{"formula": "Ag4Sb", "sg": "C2/m, #12", "xc": "DFT-r2SCAN", "average Sb-site bond length (12 nearest neighbors) [Å]": 3.010}
{"formula": "MgBe2S3", "sg": "Cc, #9", "xc": "Boltzmann equation in r²SCAN", "off-diagonal fraction κOD/κL at 300 K (BTE, r2SCAN) [%]": 1.26, "max-to-min anisotropy ratio of the phonon thermal conductivity at 300 K from r²SCAN BTE calculations": 1.03, "minimum over directions of the r2SCAN lattice thermal conductivity (LTC) at 300 K [W/m·K]": 22.0, "mean relative phonon linewidth at 300 K (BTE, r2SCAN) [%]": 0.65, "lattice thermal conductivity (κxx + κyy + κzz)/3 at 300 K (r2SCAN, BTE) [W/m·K]": 22.29}
{"formula": "Li2ZnCl4", "sg": "Fd-3m", "xc": "DFT-r2SCAN", "single-axis rms displacement u_rms (Li, 0 K) [Å]": 0.107, "single-axis rms displacement u_rms (Zn, 0 K) [Å]": 0.050, "single-axis rms displacement u_rms (Cl, 0 K) [Å]": 0.060}
{"formula": "CaCrAmO4", "sg": "P-1, #2", "xc": "r²SCAN+U", "unsigned on-site spin magnetic moment (Cr, w/ SOC) [Bohr magnetons]": 2.31, "unsigned on-site spin magnetic moment (Am, w/ SOC) [Bohr magnetons]": 5.14}
{"formula": "Sr2Ga3", "sg": "Cmcm", "case": "(010) surface", "xc": "r²SCAN+rVV10", "vacuum work function [eV]": 2.6}
{"formula": "Ag2InAsS4", "sg": "P1", "xc": "DFT-r2SCAN", "remark": "signs depend on the cell's orientation", "linear electro-optic coefficient r21 [pm/V]": 4.00, "linear electro-optic coefficient r13 [pm/V]": 3.60, "linear electro-optic coefficient r61 [pm/V]": 3.27, "linear electro-optic coefficient r22 [pm/V]": 3.25, "linear electro-optic coefficient r41 [pm/V]": -2.67, "linear electro-optic coefficient r51 [pm/V]": 2.13}
{"formula": "hexagonal FeInO3", "sg": "P63/mmc", "xc": "DFT-HSE06", "largest atomic magnetic moment [Bohr magnetons]": 3.88, "saturation magnetization [T]": 0.00, "energy by which FM order is favored over the best competing order [meV per magnetic atom]": -179}
{"formula": "delta-U2Ti", "case": "(20-21)-oriented surface", "xc": "DFT-r2SCAN", "specific surface energy [J m-2]": 2.2}
{"formula": "LaIr4B4", "sg": "P42/n, #86", "xc": "DFT-r2SCAN", "number of 5d electrons per lanthanum atom in filled states": 2.0, "EF-referenced center of mass of the occupied La 5d partial DOS [eV]": -3.57, "number of 4f electrons per lanthanum atom in filled states": 0.2, "EF-referenced center of mass of the occupied La 4f partial DOS [eV]": -2.38, "number of 5d electrons per iridium atom in filled states": 7.8, "EF-referenced center of mass of the occupied Ir 5d partial DOS [eV]": -4.00}
{"formula": "Cs2CrCl4", "sg": "I4/mmm", "xc": "r²SCAN+rVV10", "Cr–Cl nearest-neighbor distance [Å]": 2.44, "Cs–Cl nearest-neighbor distance [Å]": 3.46}
{"formula": "CdSb2O4", "sg": "C2/m, #12", "xc": "r²SCAN+rVV10", "energy above the ground-state hull [meV atom⁻¹]": 17, "cohesive energy [eV atom⁻¹]": 4.04, "mass density [g/cm^3]": 6.26, "formation energy E_f calculated with spin–orbit coupling (SOC) [eV atom⁻¹]": -1.411}
{"formula": "Dy2Cu(SO4)2(TeO3)2", "sg": "P-1, #2", "case": "(001)-oriented surface, terminated by Dy over O", "xc": "DFT-r2SCAN", "remark": "4f levels left out", "energy of the lowest unoccupied surface state below the CBM [eV]": 0.30, "half the trace of the surface stress tensor (tensile positive) [N/m]": 0.8}
{"formula": "Zr5Te6", "sg": "P-3m1, #164", "case": "Mg-on-Zr substitution (site 1 of 4), 1 out of 15", "xc": "DFT-HSE06", "energy of substitution [eV]": 1.9}
{"formula": "Y2Sc2Te3Se2S2", "sg": "P2/m, #10", "xc": "derived from AMSET without the carriers' screening of phonons (r²SCAN's bands fitted to HSE06's, with spin-orbit coupling), and from the phonons' Boltzmann equation (r²SCAN)", "dimensionless figure of merit at 600 K, optimized over hole concentration, with the phonon thermal conductivity scaled from 300 K": 0.18}
{"formula": "TlFeCl3", "sg": "C2/m", "xc": "r²SCAN+U+rVV10", "⟨V_Bader⟩(Tl) [Å3]": 31.0, "⟨V_Bader⟩(Fe) [Å3]": 13.5, "⟨V_Bader⟩(Cl) [Å3]": 30.6}
{"formula": "Rb3KAg2As2", "sg": "Pm, #6", "xc": "DFT-HSE06", "computed Eg [eV]": 1.8}